Calculations on the Lu-Rh compound Lu5Rh3 [P63/mcm] with DFT-PBE yield a unit cell volume of 351.4 Å³ and a number of formula units Z of 2.
Calculations on BiScSb2Te6 [Pm] with MACE-MPA-0+D3(BJ) (machine-learned potential) yield a unit cell volume of 315.8 Å³ and a number of atoms in the cell of 10.
Calculations on GaKPo2 [I4/mcm] with DFT-PBEsol yield a unit cell volume of 530.7 Å³ and a number of formula units Z of 4.
Calculations on KNdO2 [R-3m] with DFT-HSE06 yield a unit cell volume (hexagonal axes) of 213.2 Å³ and a number of atoms in the cell of 12.